Computed values

r2SCAN+rVV10 predicts that a LaBi (100)/InGaO3 (10-12) stack has a shortest distance across the interface of 2.23 Å and a potential step due to the interface dipole of -1.71 eV.
r2SCAN+rVV10 predicts that a WB2 (10-12)/NaMgAs (001) stack has a shortest distance across the interface of 2.46 Å and a potential step due to the interface dipole of 2.11 eV.
r2SCAN+rVV10 gives a ScPt3 (110)/RuSb2 (110) stack a shortest distance across the interface of 2.50 Å and a potential step due to the interface dipole of 0.330 eV.
r2SCAN+rVV10 predicts that a Ti2AlC (0001)/Cs2PtCl6 (100) stack, fit 2 has a shortest distance across the interface of 2.47 Å and a potential step due to the interface dipole of 0.245 eV.